Calculated properties

| Compound | Space group | Case | Functional | Remark | Result |
|---|---|---|---|---|---|
| Mg2STe | R3m | - | r2SCAN meta-GGA | - | minimum optical phonon frequency ω_min at the Γ point (imaginary modes negative) 31.44 cm⁻¹ |
| LaGa2(10-11)/hexagonal CuAlO2(10-10) | - | - | r2SCAN+rVV10 | this method failed a lab check: work of separation | separation work 1.18 J m⁻² |
| SrPbSe2 | P4/mmm | - | r2SCAN+rVV10 | - | density-of-states mass of conduction electrons 0.35 m_0; conduction band effective density of states Nc at 300 K 5.1e+18 per cm³; splitting between the lowest and second-lowest conduction bands 0.31 eV; effective mass of holes 0.18 m_0; density of states effective mass of holes 0.28 m_0; effective density of states in the valence band at 300 K 3.6e+18 per cm³ |
| monoclinic C10H8N6O4Tl2 | P21/c | - | r2SCAN+rVV10 | - | elastic constant C46 -4.0 GPa |
| BaVMo2O8 | P-3m1 | - | r2SCAN with spin–orbit coupling | - | orbital moment of V for c-axis magnetisation -0.046 μ_B; orbital moment of Mo for c-axis magnetisation -0.008 μ_B; m_orb(V) for M ∥ a -0.032 μ_B; m_orb(Mo) for M ∥ a -0.007 μ_B |
| hexagonal CePtCd | P-62m | (0001) slab, Ce3Pt termination above Pt2Cd3 | r2SCAN meta-GGA | - | electron work function 3.09 eV |
| hexagonal ScCd3 | P63/mmc | - | r2SCAN meta-GGA | - | bulk modulus 70 GPa |
| triclinic ordered BaSi0.5Ge0.5Te3 | P-1 | P-1 ordered phase, 0% dissimilar pairs | HSE06 hybrid DFT | doubtful: it includes the strain energy of another functional's geometry | relative energy vs. P1 ordering -0.660 meV per atom |
| monoclinic Ba2Ga5Sn3 | C2/c | - | r2SCAN meta-GGA | - | shear modulus G 15.2 GPa; tensile modulus 41.3 GPa; transverse contraction ratio 0.36; ρ 6.23 g/cm³; inverse volume compressibility 47.3 GPa; universal anisotropic index 14 |
| trigonal ZrSn4S4Se6 | P3m1 | - | rev-vdW-DF2 | - | calculated direct gap Eg,dir 0.767 eV |
| rhombohedral Y2AgBiO6 | R3 | - | r2SCAN meta-GGA | - | 6p orbital population per Bi atom (occupied states) 1.1; normalized first moment of the occupied Bi 6p projected density of states about the VBM -4.53 eV; 2p orbital population per O atom (occupied states) 5.0; normalized first moment of the occupied O 2p projected density of states about the VBM -2.53 eV |
| Rb2U3IrO12 | R-3m | - | HSE06 hybrid DFT | - | calculated minimum vertical gap between the valence and conduction bands 1.48 eV |
| amorphous Zr2Al2O7 | - | As on Al's site, mean over sites | HSE06 hybrid DFT | this method missed its lab check; a learned potential made the glass | vertical charge transition level above the VBM, charge -1 to 0 2.47 eV; E_CBM − ε_vert(-1→0) 2.81 eV |
| FeRu3 | P-6m2 | - | r2SCAN meta-GGA | - | ρ 11.29 g/cm³; E_compound − E_competing phases 79 meV per atom; atomization energy per atom 5.81 eV/atom; DOS at EF 0.76 per eV per atom |
| triclinic Co4Pt6Ni2Cu3Au | P1 | - | r2SCAN meta-GGA | - | magnetic moment per atom 0.67 Bohr magnetons per atom |
| Ag16CuIn15Te24Se8 | P1 | - | r2SCAN+rVV10 | the magnetic order is undecided | magnetic moment per atom 0.01 Bohr magnetons per atom |